DFT results

HSE06 run on Zr16.67Si16.67O66.67 glass, point defect La_Zr (remark: this method failed its lab check; a learned potential made the glass) finished: standard deviation of the (0/-1) trap level above EV among sites = 0.13 eV
HSE06 run on La18.18Si18.18O63.64 glass, point defect C_i (remark: this method failed its lab check; a learned potential made the glass) finished: standard deviation of the (-2/-4) trap level above EV among sites = 0.39 eV, standard deviation of the (+2/-1) trap level above EV among sites = 0.39 eV, standard deviation of the (-1/-4) trap level above EV among sites = 0.36 eV, standard deviation of the (+2/-2) trap level above EV among sites = 0.46 eV